RhTiF6 (P-1, no. 2) by r2SCAN+U and HSE06 -> strongest IR peak position 503 cm⁻¹, integrated IR intensity (strongest peak) 1349 km/mol, IR intensity summed over all modes 4410 km/mol, highest polar longitudinal optical phonon frequency 737 cm⁻¹